Calculated properties

DFT (r2SCAN) run on yttrium magnesium copper germanide Y2MgCu3Ge4 (P-4m2) finished: Poisson's ratio (μ) = 0.31, ρ = 6.41 g/cm^3, inverse volume compressibility = 95.5 GPa